LuTa₆Cl₁₈ (R3̄, #148)
functional: r2SCAN+rVV10 shifted to the HSE06 gap
absorption coefficient at 589 nm from direct transitions: 1.3 per μm

Ca3CdN (Pm-3m)
functional: r2SCAN shifted to the HSE06 gap
absorption coefficient at 589 nm from direct transitions: 17 per μm
maximum theoretical PV efficiency for a 0.5-micrometer-thick absorber (direct absorption only): 12.5 %